Calculated properties

crystal  space group  functional  result
Ga4EuNa  P-6m2, No. 187  DFT-r2SCAN  Eu 5d partial density of states at the Fermi level per eV per Eu atom 0.48; Eu 4f partial density of states at the Fermi level per eV per Eu atom 1.24; Ga 4s partial density of states at the Fermi level per eV per Ga atom 0.018; Ga 4p partial density of states at the Fermi level per eV per Ga atom 0.35
SnRh3  P6_3/mmc, No. 194  DFT-r2SCAN  Rh 4d partial density of states at the Fermi level per eV per Rh atom 0.86; Sn 5s partial density of states at the Fermi level per eV per Sn atom 0.085; Sn 5p partial density of states at the Fermi level per eV per Sn atom 0.18
RhPdZn2  P4/mmm  DFT-r2SCAN  Rh 4d partial density of states at the Fermi level per eV per Rh atom 0.39; Pd 4d partial density of states at the Fermi level per eV per Pd atom 0.12; Zn 3d partial density of states at the Fermi level per eV per Zn atom 0.010
Zr2HfSi2  P4/mbm, No. 127  DFT-r2SCAN  Hf 5d partial density of states at the Fermi level per eV per Hf atom 1.18; Zr 4d partial density of states at the Fermi level per eV per Zr atom 0.91; Si 3p partial density of states at the Fermi level per eV per Si atom 0.11
AuAg2F8  C2/m, No. 12  DFT-r2SCAN  Ag 4d partial density of states at the Fermi level per eV per Ag atom 0.59; Au 5d partial density of states at the Fermi level per eV per Au atom 0.088; F 2p partial density of states at the Fermi level per eV per F atom 0.099
Ir4Lu5Ge10  P4/mbm, No. 127  DFT-r2SCAN  Lu 5d partial density of states at the Fermi level per eV per Lu atom 0.38; Lu 4f partial density of states at the Fermi level per eV per Lu atom 0.003; Ir 5d partial density of states at the Fermi level per eV per Ir atom 0.36; Ge 4s partial density of states at the Fermi level per eV per Ge atom 0.029; Ge 4p partial density of states at the Fermi level per eV per Ge atom 0.22
BiSm2O2  I4/mmm, No. 139  DFT-r2SCAN  Sm 5d partial density of states at the Fermi level per eV per Sm atom 0.058; Bi 6s partial density of states at the Fermi level per eV per Bi atom 0.014; Bi 6p partial density of states at the Fermi level per eV per Bi atom 0.47; O 2p partial density of states at the Fermi level per eV per O atom 0.013
Ca6Cu2Ga  Immm  DFT-r2SCAN  Ca 3d partial density of states at the Fermi level per eV per Ca atom 0.54; Cu 3d partial density of states at the Fermi level per eV per Cu atom 0.054; Ga 4s partial density of states at the Fermi level per eV per Ga atom 0.015; Ga 4p partial density of states at the Fermi level per eV per Ga atom 0.90
Sc3Mg3Pt2  P-62m  DFT-r2SCAN  Sc 3d partial density of states at the Fermi level per eV per Sc atom 0.91; Pt 5d partial density of states at the Fermi level per eV per Pt atom 0.12
Al6AuDy2Si4  R-3m, No. 166  DFT-r2SCAN  Dy 5d partial density of states at the Fermi level per eV per Dy atom 0.51; Au 5d partial density of states at the Fermi level per eV per Au atom 0.023; Al 3p partial density of states at the Fermi level per eV per Al atom 0.12; Si 3p partial density of states at the Fermi level per eV per Si atom 0.11
Sr2CuAu3Sb4  P-4m2  r2SCAN+rVV10  Sr 4d partial density of states at the Fermi level per eV per Sr atom 0.18; Cu 3d partial density of states at the Fermi level per eV per Cu atom 0.12; Au 5d partial density of states at the Fermi level per eV per Au atom 0.11; Sb 5s partial density of states at the Fermi level per eV per Sb atom 0.039; Sb 5p partial density of states at the Fermi level per eV per Sb atom 0.41
Bi2Pd7Se2  C2/m, No. 12  DFT-r2SCAN  Pd 4d partial density of states at the Fermi level per eV per Pd atom 0.27; Bi 6s partial density of states at the Fermi level per eV per Bi atom 0.046; Bi 6p partial density of states at the Fermi level per eV per Bi atom 0.48; Se 4p partial density of states at the Fermi level per eV per Se atom 0.36
Al4PdIrNi2  R-3m, No. 166  DFT-r2SCAN  Ni 3d partial density of states at the Fermi level per eV per Ni atom 0.48; Ir 5d partial density of states at the Fermi level per eV per Ir atom 0.44; Pd 4d partial density of states at the Fermi level per eV per Pd atom 0.14; Al 3p partial density of states at the Fermi level per eV per Al atom 0.18
CoRu3  Pmmn  DFT-r2SCAN  Co 3d partial density of states at the Fermi level per eV per Co atom 0.87; Ru 4d partial density of states at the Fermi level per eV per Ru atom 0.85
IrMgGe2  Cmcm, No. 63  DFT-r2SCAN  Ir 5d partial density of states at the Fermi level per eV per Ir atom 0.28; Ge 4s partial density of states at the Fermi level per eV per Ge atom 0.035; Ge 4p partial density of states at the Fermi level per eV per Ge atom 0.23
La2Mg3Cu9  C222  DFT-r2SCAN  La 5d partial density of states at the Fermi level per eV per La atom 0.99; La 4f partial density of states at the Fermi level per eV per La atom 0.12; Cu 3d partial density of states at the Fermi level per eV per Cu atom 0.067
AlCo2ZrSc  Imm2, No. 44  DFT-r2SCAN  Sc 3d partial density of states at the Fermi level per eV per Sc atom 0.46; Zr 4d partial density of states at the Fermi level per eV per Zr atom 0.65; Co 3d partial density of states at the Fermi level per eV per Co atom 0.38; Al 3p partial density of states at the Fermi level per eV per Al atom 0.38
Ga2Cu2Pd2ZrHf  P-4m2, No. 115  DFT-r2SCAN  Hf 5d partial density of states at the Fermi level per eV per Hf atom 0.64; Zr 4d partial density of states at the Fermi level per eV per Zr atom 0.71; Pd 4d partial density of states at the Fermi level per eV per Pd atom 0.16; Cu 3d partial density of states at the Fermi level per eV per Cu atom 0.13; Ga 4s partial density of states at the Fermi level per eV per Ga atom 0.015; Ga 4p partial density of states at the Fermi level per eV per Ga atom 0.24
Eu4AsSe3  I4/mmm, No. 139  r2SCAN+rVV10  Eu 5d partial density of states at the Fermi level per eV per Eu atom 0.12; Eu 4f partial density of states at the Fermi level per eV per Eu atom 2.05; As 4s partial density of states at the Fermi level per eV per As atom 0.004; As 4p partial density of states at the Fermi level per eV per As atom 0.28; Se 4p partial density of states at the Fermi level per eV per Se atom 0.094
AgIrCa2C  P4/mmm, No. 123  DFT-r2SCAN  Ca 3d partial density of states at the Fermi level per eV per Ca atom 0.28; Ir 5d partial density of states at the Fermi level per eV per Ir atom 0.32; Ag 4d partial density of states at the Fermi level per eV per Ag atom 0.018; C 2p partial density of states at the Fermi level per eV per C atom 0.22
CoTm2Ge2  C2/m, No. 12  DFT-r2SCAN  Tm 5d partial density of states at the Fermi level per eV per Tm atom 0.44; Co 3d partial density of states at the Fermi level per eV per Co atom 0.88; Ge 4s partial density of states at the Fermi level per eV per Ge atom 0.012; Ge 4p partial density of states at the Fermi level per eV per Ge atom 0.19
LaNb6Sn5  R-3m  DFT-r2SCAN  La 5d partial density of states at the Fermi level per eV per La atom 0.19; La 4f partial density of states at the Fermi level per eV per La atom 0.065; Nb 4d partial density of states at the Fermi level per eV per Nb atom 0.66; Sn 5s partial density of states at the Fermi level per eV per Sn atom 0.012; Sn 5p partial density of states at the Fermi level per eV per Sn atom 0.14
Pu2CePN5  I4/mcm, No. 140  DFT-r2SCAN  Ce 5d partial density of states at the Fermi level per eV per Ce atom 0.054; Ce 4f partial density of states at the Fermi level per eV per Ce atom 2.42; Pu 6d partial density of states at the Fermi level per eV per Pu atom 0.037; Pu 5f partial density of states at the Fermi level per eV per Pu atom 0.86; P 3p partial density of states at the Fermi level per eV per P atom 0.004; N 2p partial density of states at the Fermi level per eV per N atom 0.026
SnRhNiY  F-43m, No. 216  DFT-r2SCAN  Y 4d partial density of states at the Fermi level per eV per Y atom 0.32; Ni 3d partial density of states at the Fermi level per eV per Ni atom 0.62; Rh 4d partial density of states at the Fermi level per eV per Rh atom 0.60; Sn 5s partial density of states at the Fermi level per eV per Sn atom 0.027; Sn 5p partial density of states at the Fermi level per eV per Sn atom 0.32